Q: What does PBEsol+DMFT give for AlTiS<sub>3</sub> (Pnma)?
A: The Sommerfeld constant is 29.640 mJ/(mol K²).

Task: estimate the PBEsol+DMFT result for Ni<sub>2</sub>CaSb<sub>2</sub> (I4/mmm).
Answer: Sommerfeld constant 6.400 mJ/(mol K²)

Task: estimate the r²SCAN, harmonic result for GaMg<sub>2</sub>SbN<sub>4</sub> (Pc).
Answer: band-edge frequency ratio f<sub>upper</sub>/f<sub>lower</sub> of the first phononic bandgap calculated with r2SCAN (1 if no gap exists) 1.16, ZPVE (r²SCAN) 76.3 meV/atom and harmonic vibrational entropy at 298 K from r2SCAN 128.0 J/(mol K)

Task: estimate the r2SCAN result for Ag<sub>2</sub>Rh<sub>2</sub>Sr<sub>5</sub> (Cmce).
Answer: energy above the ground-state hull 59 meV/atom, cohesion energy 3.04 eV atom⁻¹, DOS at E<sub>F</sub> 0.51 per eV per atom, bare Sommerfeld coefficient 10.80 mJ/(mol K²) and calculated density 5.25 g/cm³

Task: estimate the r2SCAN result for Ti4CuSnC2 (P-6m2).
Answer: energy above the ground-state hull 90 meV/atom, cohesion energy 5.76 eV atom⁻¹, DOS at E<sub>F</sub> 0.57 per eV per atom, bare Sommerfeld coefficient 10.80 mJ/(mol K²), calculated density 5.94 g/cm³ and E<sub>form</sub> (SOC) -0.622 eV atom⁻¹

Q: What does PBEsol+DMFT give for RhNiCu2 (Fm-3m) (on the lattice of RhNiZn2)?
A: The Sommerfeld constant is 48.04 mJ/(mol K²).

Q: What does PBEsol+DMFT give for MoWVGe<sub>6</sub> (Fmm2)?
A: The Sommerfeld constant is 11.052 mJ/(mol K²).

Q: What does r2SCAN give for PtRuNb<sub>14</sub> (Cmmm)?
A: The energy above the ground-state hull is 32 meV/atom, the cohesion energy is 6.54 eV atom⁻¹, the DOS at E<sub>F</sub> is 0.85 per eV per atom, the bare Sommerfeld coefficient is 32.2 mJ/(mol K²), the calculated density is 9.49 g/cm³ and the E<sub>form</sub> (SOC) is -0.168 eV atom⁻¹.